Zr2EuRaO6 (No. 123)
functional: r²SCAN
magnetic moment: 7.0 μB per formula unit

TiCr2Li3Se6 (No. 12)
functional: r²SCAN
total spin moment: 7.00 μB/formula unit

omeiite (OsAs2)
functional: r²SCAN
magnetic moment per formula unit: 0.00 μB

Cu3MnTe4 (No. 215)
functional: mBEEF
remark: other calculations of this phase find no net moment
magnetic moment: 2.65 μB/formula unit

BaLa3LuSi3O13 (P63)
functional: r²SCAN
magnetic moment per formula unit: 0.00 μB

HfAu8 (P-31m)
functional: revTPSS
magnetic moment per formula unit: 0.00 μB

Pd5Ca (No. 191)
functional: r2SCAN+rVV10
total magnetic moment per formula unit: 0.00 μB

Tc2SrBaO6 (No. 139)
functional: HSE
magnetic moment: 0.00 μB/formula unit